Computed values

Ba2HoCu3O6 [P4/mmm] / r2SCAN / dNN(Cu–O) 1.80 Å / dNN(Ho–O) 2.38 Å / dNN(Ba–O) 2.76 Å
Ti3Ba4O10 [I4/mmm] / r2SCAN / dNN(Ti–O) 1.93 Å / dNN(Ba–O) 2.75 Å
AlY4SeS2 [P2/m] / r2SCAN / dNN(Y–S) 2.80 Å / dNN(Y–Al) 2.87 Å / dNN(Y–Se) 2.91 Å
Pt2Pd6Sb [Immm] / r2SCAN / smallest palladium–palladium separation d_min 2.70 Å / dNN(Pt–Sb) 2.70 Å
Ag2Hg2US6 [C2/m] / r²SCAN+rVV10 / dNN(Hg–S) 2.39 Å / dNN(U–S) 2.49 Å / dNN(Ag–S) 2.60 Å
PtTmGe2 [Immm] / r2SCAN / smallest germanium–germanium separation d_min 2.36 Å / dNN(Pt–Ge) 2.47 Å / dNN(Tm–Ge) 2.96 Å
NdPr2Rb3O6 [C2/m] / r2SCAN / dNN(Nd–O) 2.42 Å / dNN(Pr–O) 2.45 Å / dNN(Rb–O) 2.96 Å
Ca10Si6F [I-42m] / r2SCAN / dNN(Ca–F) 2.34 Å / smallest silicon–silicon separation d_min 2.41 Å / dNN(Ca–Si) 3.05 Å
RhLa2Ge6 [P-3m1] / r2SCAN / dNN(Rh–Ge) 2.54 Å / dNN(La–Ge) 3.18 Å
Ca2O2Cl2 [C2/m] / r²SCAN+rVV10 / smallest oxygen–oxygen separation d_min 1.49 Å / dNN(Ca–O) 2.38 Å / dNN(Ca–Cl) 2.70 Å
ordered Cs1.5Na0.5CO3 [P-3m1] / r2SCAN / dNN(C–O) 1.30 Å / dNN(Na–O) 2.62 Å / dNN(Cs–O) 3.02 Å
LaCo2AsN [Cmcm] / r2SCAN / dNN(Co–N) 1.89 Å / dNN(Co–As) 2.40 Å / dNN(La–N) 2.61 Å
MnCa2As2 [Ibam] / r2SCAN / dNN(Mn–As) 2.53 Å / dNN(Ca–As) 2.97 Å
Al7Ga4Y3 [C2/m] / r2SCAN / dNN(Ga–Al) 2.54 Å / dNN(Y–Ga) 3.04 Å
Pd2Y3La2 [C2/m] / r2SCAN / dNN(Y–Pd) 2.90 Å / dNN(La–Pd) 3.13 Å
GaLa3P [C2/m] / r²SCAN+rVV10 / smallest gallium–gallium separation d_min 2.67 Å / dNN(La–P) 2.91 Å